Simulation summary

| formula | space group | case | functional | root-mean-square displacement of O along one axis at 298 K by r2SCAN+U [Å] |
|---|---|---|---|---|
| monoclinic As₂HLiO₈Ti | No. 7 | element: O | r2SCAN+U, harmonic | 0.111 |